Simulation summary

Ge2SiSe6 (C2/c) / AMSET without the carriers' screening of phonons (r2SCAN's bands fitted to HSE06's, with spin-orbit coupling) / fraction of hole scattering due to polar phonons in the pure crystal at 600 K 91 % / AMSET p-type PF_best/PF_worst at 600 K and the optimal doping for the best axis 3.8 / peak thermoelectric power factor (PF) for holes along the most favorable axis calculated with AMSET at 600 K 5.5 μW/(cm K²) / p-type conductivity at p = 10¹⁹ cm⁻³ and 600 K (AMSET) 5 S/cm / AMSET carrier mobility at a p-type doping level of 10¹⁹ cm⁻³ and T = 600 K 3 cm2/V·s